[r2SCAN+D3] monoclinic SiH4 [P2_1/c]: unit cell volume = 246.8 Å³, number of atoms in the cell = 20
[DFT (PBEsol)] Sr2IrCu [R3m]: unit cell volume (hexagonal axes, 12 atoms) = 358.3 Å³